Calculated properties

When ScGaAl6N8 [P1, No. 1] is calculated with PET-OMAD-S (machine-learned potential), the unit cell volume (16 atoms) is 176.3 Å³ and the volume per atom is 11.02 Å³. We ran DFT-LDA on fluorite-type SiO2 [Fm-3m] and found that its unit cell volume is 93.27 Å³, its number of formula units Z is 4 and its volume per atom is 7.773 Å³. When CsFeO2 [P4_12_12, No. 92] is calculated with r²SCAN, the unit cell volume (Z = 4) is 297.1 Å³. When CrNbO4 (chromium orthoniobate) [Pnc2, No. 30] is calculated with GGA-PBE, the unit cell volume is 131.2 Å³ and the number of formula units Z is 2. When Hf2CuC [P6_3/mmc, No. 194] is calculated with MS-B86bl, the unit cell volume is 122.0 Å³ and the number of atoms in the cell is 8. We ran MACE-MPA-0+D3(BJ) (machine-learned potential) on Cs2BiSbO4 [P1, No. 1] and found that its unit cell volume (Z = 3) is 570.9 Å³. We ran r²SCAN on antiperovskite Cr3GaN [Pm-3m, No. 221] and found that its unit cell volume (Z = 1) is 54.76 Å³. We ran r²SCAN on YSc4Ga5 [P4/mmm, No. 123] and found that its unit cell volume (10 atoms) is 194.0 Å³. We ran r2SCAN+rVV10 on TaCS [P-3m1, No. 164] and found that its unit cell volume is 91.50 Å³ and its number of atoms in the cell is 6. We ran rev-vdW-DF2 on WTiMo2Se8 [Pm, No. 6] and found that its unit cell volume (Z = 1) is 258.9 Å³. When cubic strontium difluoride is calculated with PBE+D3(BJ), the unit cell volume (12 atoms) is 196.8 Å³. When Mg2BeHgZn2Te4S2 [P1, No. 1] is calculated with PET-OMAD-S (machine-learned potential), the unit cell volume is 312.5 Å³, the number of formula units Z is 1 and the volume per atom is 26.05 Å³.